SrCu2 (P6/mmm) / GGA-PBEsol / calculated density 5.594 g/cm3 / average distance from each atom to its closest neighbor 2.688 Å / length of lattice vector a 4.216 Å / average of the 3 shortest interatomic distances from the Cu site 2.434 Å